First-principles data

Ba2RhPdSn4 (space group No. 38) by SevenNet-0 (machine-learned potential) => volume of the unit cell 443.6 Å³, number of formula units Z 2
Cu2Sc2STe3 (space group C2) by r²SCAN+D3(BJ) => volume of the conventional unit cell 365.0 Å³, number of formula units Z 2, volume per atom 22.81 Å³
ScGaAlN3 (space group No. 156) by PET-OMat-S (machine-learned potential) => unit cell volume (Z = 1) 59.48 Å³
Sr2HfTiO6 (space group No. 12) by DFT-LDA => volume of the unit cell 245.4 Å³, number of atoms in the cell 20
PbGe3STe2Se (space group No. 8) by WC => volume of the unit cell 398.5 Å³, number of formula units Z 2
LuWN3 (space group No. 26) by r²SCAN+rVV10 => conventional cell volume (20 atoms) 231.8 Å³
FeRhPt4 (space group No. 38) by PET-OMat-S (machine-learned potential) => unit cell volume 177.2 Å³, number of atoms in the cell 12, volume per atom 14.76 Å³
Mg3Ca (space group No. 225) by DFT (PBEsol) => volume of the unit cell 407.6 Å³, number of formula units Z 4, volume per atom 25.48 Å³
CsPt(PO4)2 (space group No. 148) by r2SCAN meta-GGA => conventional cell volume (hexagonal axes, 36 atoms) 547.6 Å³, volume per atom 15.21 Å³
HgIn4Te2Se (space group No. 8) by r²SCAN+rVV10 => volume of the unit cell 537.8 Å³, number of atoms in the cell 16
Zr2Te (space group No. 62) by r2SCAN meta-GGA => unit cell volume 829.4 Å³, number of formula units Z 12, volume per atom 23.04 Å³
Mg2CdZnSe4 (space group R3m) by PBEsol+D3(BJ) => unit cell volume (hexagonal axes) 476.8 Å³, number of atoms in the cell 24
ZrHfC2 (space group No. 123) by DFT (PBE) => unit cell volume 51.21 Å³, number of atoms in the cell 4, volume per atom 12.80 Å³
AuSn4P2 (space group No. 12) by r2SCAN meta-GGA => unit cell volume 349.2 Å³, number of formula units Z 2
GaVF6 (space group No. 148) by r²SCAN+rVV10 => conventional cell volume (hexagonal axes) 277.4 Å³, number of formula units Z 3
Ba16Co15MnO48 (space group No. 2) by r²SCAN+U => cell volume 1070 Å³, number of formula units Z 1
Sc4NbTe4 (space group No. 12) by r2SCAN meta-GGA => unit cell volume 469.6 Å³, number of formula units Z 2
SnPb3Te4 (space group Pm-3m) by WC => unit-cell volume (8 atoms) 266.5 Å³, volume per atom 33.31 Å³
Cd4S3Te (space group No. 8) by r²SCAN+rVV10 => unit cell volume 435.3 Å³, number of atoms in the cell 16
TaRuCo2 (space group P4/mmm) by DFT (PBEsol) => unit cell volume 50.09 Å³, number of formula units Z 1
Pb2Sn2Se2STe (space group No. 8) by HSE06 hybrid DFT => unit cell volume (16 atoms) 466.9 Å³
Be2Zn3CdSe2Te4 (space group No. 5) by DFT (PBEsol) => cell volume 597.3 Å³, number of formula units Z 2
Cd2SeTe (space group I-42d) by SevenNet-l3i5 (machine-learned potential) => volume of the unit cell 528.6 Å³, number of atoms in the cell 16, volume per atom 33.03 Å³
TiCu (space group P-6m2) by r2SCAN meta-GGA => cell volume (2 atoms) 28.28 Å³
RbNiBiF6 (space group No. 143) by CHGNet 0.3.0 (machine-learned potential) => volume of the unit cell (Z = 1) 171.1 Å³
LuScTe2 (space group P-3m1) by r2SCAN meta-GGA => volume of the conventional unit cell (Z = 1) 106.8 Å³
Zn2SeTe (space group No. 166) by DFT-LDA => cell volume V (hexagonal axes) 236.3 Å³, number of formula units Z 3, volume per atom 19.69 Å³
Sr2FePtO6 (space group R-3) by r2SCAN meta-GGA => unit cell volume (hexagonal axes, 30 atoms) 367.1 Å³
Hf5W2 (space group R-3m) by HISS => volume of the unit cell (hexagonal axes, 21 atoms) 434.4 Å³
Ag5Al4 (space group I4/mmm) by PET-OMat-S (machine-learned potential) => cell volume V 303.7 Å³, number of atoms in the cell 18, volume per atom 16.87 Å³
HgOS (space group No. 1) by r²SCAN+rVV10 => unit cell volume 460.1 Å³, number of formula units Z 8
CsICl2 (space group No. 194) by SCAN+rVV10 => unit cell volume (8 atoms) 409.9 Å³, volume per atom 51.24 Å³